Computed values

compound & symmetry & system & theory & remark & result \\
\hline
MoTeSe & R3m & - & r2SCAN and r2SCAN+rVV10 & signs depend on the cell's orientation & linear electrooptic coefficient r33 (ionic term) -0.58 pm/V; linear electrooptic coefficient r13 (ionic term) -0.13 pm/V; linear electrooptic coefficient r22 (ionic term) 0.12 pm/V; linear electrooptic coefficient r51 (ionic term) -0.11 pm/V \\
Sc$_2$CaSe$_4$ & P2/m & CB electrons & r2SCAN+SOC & The undoped crystal's own electrons and holes change the coefficient by 10 μV/K or more up to 10¹⁸ per cm³ at 900 K, and the second set's often at heavier doping and lower temperature too. Those values hang on the gap, and on giving electrons and holes the same relaxation time. r2SCAN usually makes a gap too narrow. HSE06 gives these bands a gap of 1.42 eV & Seebeck coefficient at 300 K and a carrier concentration of 1e+18 cm⁻³ -468 μV K⁻¹; Seebeck coefficient at 300 K and a carrier concentration of 1e+19 cm⁻³ -275 μV K⁻¹; Seebeck coefficient at 300 K and a carrier concentration of 1e+20 cm⁻³ -117 μV K⁻¹; Seebeck coefficient at 300 K and a carrier concentration of 1e+21 cm⁻³ -39 μV K⁻¹ \\
Ge-Se-Te-Sb glass (27 at.% Se, 25 at.% Te and 12 at.% Sb, balance Ge) & - & - & a learned potential & - & volumetric mass density 5.162 g/cm^3; number density (ρ$_N$) 33.082 atoms/nm³; mean coordination number 2.992 \\
GaGeS$_3$ & P$\bar{3}$1m & - & G0W0 from r2SCAN (with r2SCAN's spin-orbit coupling added) & - & calculated smallest direct gap from G0W0 with spin-orbit coupling 2.72 eV; calculated direct QP gap minus fundamental QP gap (G_0W_0, SOC included) 0.56 eV \\